DFT results

r2SCAN run on NaFe2O4 in P-1 finished: unit cell volume (Z = 2) = 165.3 Å³
MACE-MPA-0 (machine-learned potential) run on Fe₂CoPd in P4/mmm finished: unit-cell volume = 51.66 Å³, number of atoms in the cell = 4
r2SCAN+rVV10 run on C₁₂H₁₆FeN₂O₈ in P1̄ finished: volume of the unit cell (39 atoms) = 331.1 Å³
PET-MAD-S 1.6 (machine-learned potential) run on Ti₂ZnGe in P4/mmm finished: cell volume V (Z = 1) = 60.82 Å³, volume per atom = 15.21 Å³
r2SCAN run on Ca₂LaZn₄ in Immm finished: unit cell volume (Z = 2) = 347.6 Å³
r2SCAN run on CsBaTa₂S₆ in P3̄m1 finished: unit cell volume (Z = 2) = 509.8 Å³, volume per atom = 25.49 Å³
r2SCAN run on GaScN₂ in P3m1 finished: cell volume = 51.87 Å³, number of formula units Z = 1
optB88-vdW run on InAlO₃ in R32 finished: conventional cell volume (hexagonal axes) = 329.4 Å³, number of formula units Z = 6
PBEsol run on CoNiAl₃ in Imm2 finished: volume of the conventional unit cell (10 atoms) = 129.4 Å³
PET-MAD-S 1.6 (machine-learned potential) run on WTa in Fd3̄m finished: cell volume V = 269.6 Å³, number of atoms in the cell = 16
vdW-DF2 run on Hf4RhIn in P4/mmm finished: conventional cell volume = 131.1 Å³, number of atoms in the cell = 6
MACE-MPA-0 (machine-learned potential) run on Ti₃Ru₃IrPt₂Sn₃ in Imm2 finished: conventional cell volume (Z = 2) = 381.6 Å³
HSE06 run on Sc₈Pt₄Cu₂ZnCd in P2/m finished: cell volume = 290.0 Å³, number of formula units Z = 1
BEEF-vdW run on 2H-MoTe2 in P63/mmc finished: cell volume V (Z = 2) = 161.3 Å³
MACE-MPA-0 (machine-learned potential) run on Ce₂RhGe in P2₁/m finished: conventional cell volume = 187.8 Å³, number of atoms in the cell = 8
r2SCAN run on BaMg₄In in Cmcm finished: unit cell volume (Z = 4) = 696.7 Å³, volume per atom = 29.03 Å³
r2SCAN run on Ca2LaAgF8 in I4/mmm finished: cell volume V (Z = 2) = 350.2 Å³
r2SCAN run on Ti2RuSi in R-3m finished: unit cell volume (hexagonal axes, 72 atoms) = 1078 Å³
PBEsol run on TlLaCu₂Cl₆ in R3̄ finished: cell volume (hexagonal axes, 30 atoms) = 891.0 Å³
PET-OMat-S (machine-learned potential) run on ordered Sn₀.₂₅Si₀.₂₅Ge₀.₅ in P4̄m2 finished: unit-cell volume = 102.7 Å³, number of atoms in the cell = 4
MACE-MPA-0 (machine-learned potential) run on ScGa₂AlO₆ in Cm finished: unit cell volume = 214.2 Å³, number of atoms in the cell = 20
r2SCAN run on C14 MgZn₂ finished: conventional cell volume (12 atoms) = 192.1 Å³, volume per atom = 16.01 Å³
optB86b-vdW run on Ga2SnGeS6 in Fdd2 finished: volume of the conventional unit cell = 3792 Å³, number of atoms in the cell = 160
PBEsol run on InGa₂Al₂N₅ in Imm2 finished: unit cell volume (20 atoms) = 234.7 Å³